According to rev-vdW-DF2, yttrium gold selenide (YAuSe2) (C2/m, No. 12) has a volume of 30.0 Å3/atom. At the DFT-HSE06 level, strontium cobalt fluoride (SrCoF4) (P21, No. 4) shows a computed Eg (direct) of 5.15 eV. According to DFT-r2SCAN, Li2SiO3 (Cmc21) has a stiffness matrix element C11 of 159 GPa, a stiffness matrix element C12 of 46.8 GPa, a stiffness matrix element C13 of 47.4 GPa, a stiffness matrix element C22 of 141 GPa, a stiffness matrix element C23 of 47.1 GPa and a stiffness matrix element C33 of 158 GPa. At the PET-OMat-S (machine-learned potential) level, MoCo2 intermetallic (Immm, No. 71) shows a frequency of the lowest Γ-point optical mode (negative values denote imaginary frequencies) of 135.9 cm⁻¹. According to DFT-PBEsol, a neutral copper-on-uranium antisite defect in UAuCu4 intermetallic (F-43m, No. 216) (calculated in a cell of 24 atoms) (remark: not the ground state) has an average displacement of first-nearest-neighbor atoms away from the defect site of -0.052 Å and a largest atomic shift in the host crystal of 0.061 Å. According to r2SCAN+rVV10, Sb2S3 (P21/m) has a DOS effective mass m*_DOS (holes) of 1.2 m0, an effective density of states at the valence band edge at 300 K of 3.2e+19 cm⁻³ and an E(VB) − E(VB−1) of 0.13 eV. At the DFT-r2SCAN level, Ba2Mg3Zn4 (Cmce) shows an electronic density of states at the Fermi level N(EF) of 0.54 per eV per atom. At the rev-vdW-DF2 level, lead cadmium selenide (PbCdSe2) (Pmmn, No. 59) shows a ΔEf of -0.44 eV/atom.